{"compound": "ilmenite-type LiTaO3", "space_group": "No. 148", "method": "GGA-PBEsol", "unit cell volume (hexagonal axes) [Å³]": 334.0, "number of formula units Z": 6}
{"compound": "Li7TaO6", "space_group": "No. 146", "method": "optB88-vdW", "unit cell volume (hexagonal axes) [Å³]": 393.6, "number of formula units Z": 3}